First-principles data

At the Boltzmann equation in r2SCAN, with Sb's mass set to 23 level, ilmenite NaSbO3 in R-3 (temperature: 300, mass of: Sb, mass: 23.0) shows a mean lattice thermal conductivity at 300 K by the Boltzmann equation in r2SCAN, with one element's mass changed of 9.26 W/(m K), a lattice thermal conductivity in its best direction at 300 K by the Boltzmann equation in r2SCAN, with one element's mass changed of 11.98 W/(m K), a lattice thermal conductivity in its worst direction at 300 K by the Boltzmann equation in r2SCAN, with one element's mass changed of 3.82 W/(m K), a ratio of the best direction's lattice thermal conductivity to the worst's at 300 K by the Boltzmann equation in r2SCAN, with one element's mass changed of 3.14, a mean lattice thermal conductivity with one isotope of each element at 300 K by the Boltzmann equation in r2SCAN, with one element's mass changed of 9.27 W/(m K) and a mean width of the phonons, as a share of their frequency, at 300 K by the Boltzmann equation in r2SCAN, with one element's mass changed of 1.41 %.
At the Boltzmann equation in r2SCAN, with Pb's mass set to 118.7 level, Mg2PbSiP4 in I-4 (temperature: 300, mass of: Pb, mass: 118.7) shows a mean lattice thermal conductivity at 300 K by the Boltzmann equation in r2SCAN, with one element's mass changed of 13.87 W/(m K), a lattice thermal conductivity in its best direction at 300 K by the Boltzmann equation in r2SCAN, with one element's mass changed of 14.10 W/(m K), a lattice thermal conductivity in its worst direction at 300 K by the Boltzmann equation in r2SCAN, with one element's mass changed of 13.40 W/(m K), a ratio of the best direction's lattice thermal conductivity to the worst's at 300 K by the Boltzmann equation in r2SCAN, with one element's mass changed of 1.05, a mean lattice thermal conductivity with one isotope of each element at 300 K by the Boltzmann equation in r2SCAN, with one element's mass changed of 14.05 W/(m K) and a mean width of the phonons, as a share of their frequency, at 300 K by the Boltzmann equation in r2SCAN, with one element's mass changed of 0.68 %.